Task: estimate the r²SCAN+U result for calcium scandium tungsten oxide (Ca2ScWO6) [No. 12].
Answer: elastic tensor component C46 -13.8 GPa